Task: estimate the GGA-PBE result for MgZnO2 in P3m1 (-2.4% uniaxial strain along [11-20]).
Answer: lowest optical phonon at the zone centre (negative if imaginary) 126.3 cm⁻¹ and mean electronic relative permittivity 3.755

Q: What does WC give for B1 scandium(III) nitride?
A: The density of states within about 0.2 eV of the Fermi level is 0.028 states/eV per atom.

Task: estimate the GGA-PBEsol result for triclinic NaLiCu2O4 in P-1, no. 2 (remark: without LO-TO splitting).
Answer: top optical phonon 654 cm-1

Q: What does r²SCAN+rVV10 give for β-platinic oxide in Pnnm, no. 58?
A: The calculated least direct gap is 1.15 eV.

Task: estimate the r²SCAN result for tetragonal UAl4 (uranium tetraaluminide) in I4/mmm, no. 139 (NSP calculation).
Answer: density 6.17 g/cm³, cohesive energy 3.90 eV/atom and states at Fermi level 2.117 per eV per atom
As measured, UAl4 (orthorhombic, Imma) has a density of 6.06 g/cm³.

Q: What does GGA-PBEsol give for tetragonal Pt2Si (diplatinum silicide) in I4/mmm, no. 139 ((001) in-plane biaxial strain of -1%)?
A: The lattice constant a is 3.890 Å, the lattice constant c is 6.014 Å, the density is 15.26 g/cm³, the mean distance to the nearest neighbour is 2.458 Å, the shortest distance from Si to its first shell of neighbours is 2.458 Å and the longest distance from Si to its first shell of neighbours is 2.458 Å.
Experimentally, unstrained Pt2Si (tetragonal, I4/mmm) has a = 3.933, c = 5.91 Å. Experimentally, unstrained Pt2Si (α, ZrH2 type, I4/mmm) has a density of 15.196 g/cm³ (at 34 at.% Si, X-ray density).

Q: What does GGA-PBEsol give for rhombohedral InGaO3 in R3c, no. 161 (ε_biax = +1.6% in the (0001) plane, all other strains zero)?
A: The energy relative to the unstrained cell is 8.152 meV/atom and the mean in-plane stress, positive in tension is 7.151 GPa.

Q: What does GGA-PBEsol give for rock-salt lanthanum monoselenide in Fm-3m, no. 225 (ε_biax = +1.5% in the (001) plane, all other strains zero)?
A: The lowest optical phonon at the zone centre (negative if imaginary) is 172.8 cm⁻¹.

Q: What does vdW-DF-cx give for trigonal NaCaBiI6 in P312, no. 149?
A: The density is 4.79 g/cm³.

Q: What does r²SCAN give for trigonal NaLu2AgO4 in P-3m1, no. 164?
A: The density is 7.91 g/cm³, the energy above competing phases is 7 meV/atom and the cohesive energy is 5.76 eV/atom.

Task: estimate the GGA-PBE result for an isolated sheet of trigonal NbSSe in P3m1, no. 156 (2 monolayers).
Answer: calculated band gap 0.0 eV

Q: What does r²SCAN give for orthorhombic YSbTe in Pnma, no. 62?
A: The net moment is 0.0 μB/atom.